{"formula": "InB5N4P2", "sg": "Amm2", "xc": "r²SCAN+D3(BJ)", "volume of the unit cell (Z = 2) [Å³]": 303.3, "volume per atom [Å³]": 12.64}
{"formula": "Ti4CuGa3", "sg": "P4/mmm", "xc": "r2SCAN", "volume of the unit cell [Å³]": 121.2, "number of atoms in the cell": 8}
{"formula": "rhombohedral Ir2Cu2Pd", "sg": "R-3m", "xc": "LDA", "volume of the unit cell (hexagonal axes) [Å³]": 194.1, "number of formula units Z": 3}
{"formula": "trigonal In5GaN6", "sg": "P31m", "xc": "GFN1-xTB (tight binding)", "volume of the unit cell (12 atoms) [Å³]": 198.2}
{"formula": "tetragonal ScMnSi", "sg": "P4/nmm", "xc": "HISS", "remark": "doubtful", "volume of the unit cell (Z = 2) [Å³]": 107.0}
{"formula": "hexagonal HfNiC", "sg": "P-62m", "xc": "MS1", "volume of the unit cell [Å³]": 98.92, "number of atoms in the cell": 9}
{"formula": "tetragonal Ir2InAl", "sg": "P4/mmm", "xc": "MACE-MPA-0 (machine-learned potential)", "volume of the unit cell [Å³]": 61.53, "number of formula units Z": 1}
{"formula": "alpha-AgGaO2", "xc": "vdW-DF-cx", "volume of the unit cell (hexagonal axes) [Å³]": 144.4, "number of atoms in the cell": 12}
{"formula": "orthorhombic Hf4ZrSnN8", "sg": "Amm2", "xc": "SevenNet-l3i5 (machine-learned potential)", "volume of the unit cell [Å³]": 341.5, "number of formula units Z": 2}
{"formula": "cubic LiYC", "sg": "F-43m", "xc": "PBEsol", "volume of the unit cell (Z = 4) [Å³]": 178.6}
{"formula": "Rb3K2AgSb2", "sg": "R-3m", "xc": "HSE06", "volume of the unit cell (hexagonal axes) [Å³]": 959.9, "number of atoms in the cell": 24}
{"formula": "orthorhombic Ag3PtSbTe4", "sg": "Pbca", "xc": "r²SCAN+rVV10", "volume of the unit cell (Z = 8) [Å³]": 1804}
{"formula": "Co2NiAl6", "sg": "P-3m1", "xc": "SevenNet-0 (machine-learned potential)", "volume of the unit cell (Z = 1) [Å³]": 134.4}
{"formula": "hexagonal close-packed Ba", "xc": "r2SCAN", "volume of the unit cell [Å³]": 132.0, "number of atoms in the cell": 2, "volume per atom [Å³]": 65.98}
{"formula": "orthorhombic LiAgS", "sg": "Pmn21", "xc": "vdW-DF-C09", "volume of the unit cell [Å³]": 105.5, "number of atoms in the cell": 6}
{"formula": "B3N3Cl6", "sg": "R3", "xc": "r²SCAN+rVV10", "volume of the unit cell (hexagonal axes) [Å³]": 654.5, "number of formula units Z": 3, "volume per atom [Å³]": 18.18}